Al2Ti (#59) by PET-OMAD-S (machine-learned potential) → conventional cell volume 97.29 Å³, number of atoms in the cell 6, volume per atom 16.21 Å³